First-principles data

Crystal & Space group & Theory & Remark & Energy of the lowest non-ferromagnetic order relative to the ferromagnetic state [meV per magnetic atom] \\
\hline
Tl3MnFeS4 & P1 & r2SCAN meta-GGA & - & -406 \\
CrRuBr6 & R3 & r2SCAN+U+rVV10 & - & -7 \\
GdC4 & C2/m & r2SCAN meta-GGA & - & -24.3 \\
Pu7Mg5B6 & P31m & DFT (PBE) & - & -152 \\
Mn(NH3)S & P-1 & r2SCAN+rVV10 & - & -239 \\
Os2OCl8 & P-1 & r2SCAN+rVV10 & - & -142 \\
Mn7S2Cl10 & P-3m1 & r2SCAN+U+rVV10 & the magnetic order is undecided & -19 \\
TiCl2F & P42/mmc & r2SCAN+rVV10 & the magnetic order is undecided & 0.0 \\
Li2CaAmH6 & Fm-3m & HSE06 hybrid DFT & - & 23 \\
Cs2NiFeO4 & I-4 & r2SCAN+U & - & -423 \\
TlNiCl3 & Pm-3m & r2SCAN+U+rVV10 & - & -138.7 \\
U3Rh4Ge4 & Immm & r2SCAN meta-GGA & - & -34.4 \\